compound, space group, method, bulk elastic modulus [GPa]
Ta5Nb4Au intermetallic, P4/mmm, r2SCAN meta-GGA, 193